Simulation summary

r²SCAN predicts that NbPt3Zn2 (space group No. 123) has a computed band gap including spin-orbit coupling of 0.00 eV.

r²SCAN predicts that SrNiUS4 (space group No. 11) has a centroid of the occupied S 3p PDOS (EF = 0) of -3.42 eV.

r²SCAN gives the (10-1) facet of Cu2(PO4)F (space group No. 15) (terminated by O over O and Cu) an E_surf of 0.6 J/m^2.

r2SCAN+U predicts that ordered Sr0.5Ca3.5Mn3AlO10 (space group No. 1) has a mean Bader atomic volume of strontium of 16.3 Å³, a mean Bader atomic volume of calcium of 11.8 Å³, a mean Bader atomic volume of manganese of 8.9 Å³, a mean Bader atomic volume of aluminum of 3.5 Å³ and a mean Bader atomic volume of oxygen of 13.9 Å³.

GGA-PBEsol gives ordered Sr0.5Ca0.5WO4 (space group No. 82) a lowest zone-center optical phonon frequency (negative if imaginary) of 71.35 1/cm, a relative permittivity εr (electronic contribution, averaged over directions) of 3.769, a static refractive index n(0) averaged over directions of 1.941 and a birefringence Δn (ne − no) of 0.018.

Experiment gives Sc2O3 (monoclinic, C2/m) at ambient pressure a density of 4.163 g/cm³. HSE predicts that B-type Sc2O3 (at a pressure of 6 GPa) has a unit cell dimension a of 13.05 angstrom, a b of 3.162 angstrom, a unit-cell edge length c of 7.915 angstrom, a crystal density of 4.277 g/cm^3, a mean distance to the closest neighbouring atom of 2.051 angstrom and a minimum first-shell distance around Sc of 2.011 angstrom.

r2SCAN with HSE06 band edges gives a S_N center in Hf2N2Se (space group No. 194) (under the most favorable growth conditions for the defect) a charge-state +1 formation energy (EF at the VB maximum) of 0.76 eV and a charge-state 0 formation energy (EF at the VB maximum) of 2.21 eV.

HSE predicts that Ag2HfF7 (space group No. 15) has a computed minimum direct band gap of 0.93 eV and a computed band gap including spin-orbit coupling of 0.74 eV.

r²SCAN gives CaYSe2F (space group No. 129) a distance to the convex hull of 108 meV atom⁻¹, a cohesive energy of the solid of 5.18 eV/atom and a crystal density of 4.46 g/cm^3.

r²SCAN predicts that Mn4ZnSSeTe3 (space group No. 8) (remark: not the ground state) has a ΔHf of -0.7 eV/atom.

PET-OMat-S (machine-learned potential) gives TiRhP (space group No. 62) (remark: without LO-TO splitting) an ω_max(Γ) of 407 1/cm.

r²SCAN predicts that Ti5Rh4Ga (space group P4/mmm) has an intraband plasma frequency of 4.48 eV, a r.m.s. Fermi speed of 3.33 ×10⁵ m/s, a ρ·λ of 8.70 ×10⁻¹⁶ Ω m², a minimum plasma energy ħω_p of 2.88 eV, a maximum plasma frequency of 5.09 eV and a ρλ product along the best axis of 6.84 ×10⁻¹⁶ Ω m².

r²SCAN predicts that AgAsTeO6 (space group No. 163) has a modulus of rigidity (G) of 32.9 GPa, a modulus of elasticity of 88.1 GPa, a Poisson's ratio of 0.34, a crystal density of 5.82 g/cm^3, a bulk modulus −V(∂P/∂V) of 69.6 GPa and an elastic anisotropy index Aᵁ of 4.9.

optB88-vdW gives CaPdNiP2 (space group No. 22) an atomic volume of 16 Å³ per atom.

r²SCAN predicts that AuSnNb2S4 (space group No. 164) has a free-carrier plasma energy without interband screening of 3.45 eV, a minimum unscreened ħω_p over polarizations of 1.66 eV, an energy of the lowest-lying plasmon of 19.95 eV, an αs (opaque sample) of 58 %, a T_lum (film thickness 10 nm) of 40 % and a hyperbolic bandwidth of 0.36 eV.

GGA-PBEsol predicts that CdLaYAl (space group F-43m) has a lowest zone-center optical phonon frequency (negative if imaginary) of 99.63 1/cm.

PET-OMat-S+D3(BJ) (machine-learned potential) gives CdGa4Bi4Te (space group R3m) (remark: without LO-TO splitting) an ω_max(Γ) of 191 1/cm.

r2SCAN+rVV10 gives Cs2AgBi (space group No. 63) a distance to the convex hull of 0.0 meV atom⁻¹, a cohesive energy of the solid of 2.25 eV/atom, a crystal density of 5.69 g/cm^3 and a formation energy per atom including spin-orbit coupling of -0.417 eV/atom.

r2SCAN with HSE06 band edges gives a F_S center in stannite CuZn2InS4 (under the most favorable growth conditions for the defect) (remark: further charges may be stable) a charge-state +1 formation energy (EF at the VB maximum) of 0.26 eV and a charge-state -1 formation energy (EF at the VB maximum) of 3.19 eV.

r2SCAN+rVV10 predicts that monolayer Bi2Te3 on Ni(111) has a work of adhesion W_adh for rigid separation of 1.421 J/m^2, an interlayer distance of 2.195 angstrom, a contact work function of 5.026 eV and a vacuum level with the sheet relative to that without it of -0.547 eV.

r2SCAN+D3(BJ) predicts that ordered Mo0.25W0.75S2 (space group No. 44) has a maximum distance from W to its first-shell neighbors of 2.405 angstrom.

r²SCAN gives Ti2Pd2Zn (space group P4/mbm) a computed band gap of 0.0 eV.

HSE gives K3Er2YS6 (space group No. 12) (remark: 4f levels left out) a computed band gap of 3.3 eV.

r2SCAN+U predicts that Cu3Mg3(AsO4)4 (space group No. 14) has a first-neighbor distance r(As–O) of 1.64 angstrom, a first-neighbor distance r(Cu–O) of 1.92 angstrom and a first-neighbor distance r(Mg–O) of 1.94 angstrom.

r²SCAN predicts that Nb2Pd2Pt (space group Immm) has an avg. Im ε_inter for λ from 800 to 2500 nm of 38.

r2SCAN+rVV10 predicts that PbIn2Cl4 (space group No. 55) has a distance to the convex hull of 57 meV atom⁻¹, a cohesive energy of the solid of 3.10 eV/atom, a crystal density of 4.37 g/cm^3 and a formation energy per atom including spin-orbit coupling of -1.098 eV/atom.

r2SCAN+rVV10 with HSE06 band edges gives PbS (100) on top of TeO2 (101) a valence band offset ΔEv (positive if lower in TeO2) of 2.79 eV.

r²SCAN predicts that a random solid solution of Cu2Zn0.75Mn0.25SiS4 (space group No. 31) has an average sphere-integrated spin moment magnitude per Mn atom of 4.15 μ_B.

HSE predicts that the (001) facet of NaBC4O8 (space group No. 63) (terminated by O over O and C, from the bulk band edges) has a conduction band minimum below the vacuum level of 3.6 eV.

r2SCAN with HSE06 band edges gives N on O's site in Sr2NdTaO6 (space group P21/c) (site 4e at 0.37 0.27 0.56) (remark: 4f levels left out) a (3+/2+) charge transition level above the VBM of 1.14 eV, a (3+/2+) charge transition level below the CBM of 4.13 eV, an acceptor ionization energy (0/-) of 2.15 eV and a (0/-) charge transition level below the CBM of 3.12 eV.

r²SCAN gives LiHfRhSn (space group F-43m) a CBM effective mass of 2.36 m₀.

r2SCAN+U shifted to the HSE06 gap gives olivine LiFeAsO4 a photon energy hν at the 1 per micron onset of direct absorption of 4.07 eV, a computed E_onset − Eg of 1.31 eV, a photon energy hν at the 10 per micron onset of direct absorption of 5.40 eV, a linear absorption coefficient (direct transitions, 589 nm) of 0.00 per μm and an ideal solar cell efficiency η (thickness L = 0.5 μm, direct absorption) of 0.8 %.